Computed values

According to r2SCAN+rVV10, Ba3ZrS5 in I4/mcm has a per-atom electron population of the occupied Ba(5p) states of 6.0, a Ba 5p-band center vs. VBM (occupied states) of -12.54 eV, a per-atom electron population of the occupied Zr(4d) states of 2.8, a per-atom electron population of the occupied S(3p) states of 5.1 and a S 3p-band center vs. VBM (occupied states) of -2.13 eV. According to DFT-r2SCAN, Y8Rh3Pt2 in Cmmm has a per-atom electron population of the occupied Y(4d) states of 2.0, an occupied Y 4d band center relative to the Fermi level of -2.20 eV, a per-atom electron population of the occupied Rh(4d) states of 8.4, an occupied Rh 4d band center relative to the Fermi level of -2.64 eV, a per-atom electron population of the occupied Pt(5d) states of 9.0 and an occupied Pt 5d band center relative to the Fermi level of -3.88 eV. At the r2SCAN+rVV10 level, Rb3BiBr6 in Pnma shows a per-atom electron population of the occupied Rb(4p) states of 6.0, a Rb 4p-band center vs. VBM (occupied states) of -9.46 eV, a per-atom electron population of the occupied Bi(6s) states of 2.0, a Bi 6s-band center vs. VBM (occupied states) of -9.22 eV, a per-atom electron population of the occupied Bi(6p) states of 2.0 and a per-atom electron population of the occupied Br(4p) states of 5.6. At the DFT-r2SCAN level, Ca2Zn(PO4)2·2H2O in P-1 shows a per-atom electron population of the occupied O(2p) states of 5.1 and an O 2p-band center vs. VBM (occupied states) of -2.93 eV.